DFT results

DFT (PBEsol) gives HfNbZn$_6$ (space group P4/mmm) (remark: without LO-TO splitting) a highest optical phonon frequency at Γ of 232 cm-1. r2SCAN+SOC predicts that GaGeSe (space group R$\bar{3}$m) (remark: The undoped crystal's own electrons and holes change the coefficient by 10 μV/K or more up to 10¹⁸ per cm³ at 900 K, and the second set's often at heavier doping and lower temperature too. Those values hang on the gap, and on giving electrons and holes the same relaxation time. r2SCAN usually makes a gap too narrow. HSE06 gives these bands a gap of 0.98 eV) has an undoped electrical conductivity over relaxation time at 600 K of 0.0061 ×10¹⁸ per Ω m s and an undoped electrical conductivity over relaxation time at 900 K of 0.089 ×10¹⁸ per Ω m s. r2SCAN+U predicts that ZnCoGeO$_4$ (space group P4$_1$22) has an energy above the convex hull of 0.0 meV atom⁻¹ and a ρ of 5.96 g/cc. r2SCAN meta-GGA gives ScMg3Cu8 (space group R3m) a V$_{zz}$(Sc) of -0.63 ×10²¹ V/m², a η$_Q$(Sc) of 0.00, a magnitude of e²qQ/h at the Sc site of 3.36 MHz and a position of the highest-frequency peak in the scandium NQR spectrum of 0.720 MHz.